Li2MnPd3 [R-3m] by r2SCAN => bulk modulus 89 GPa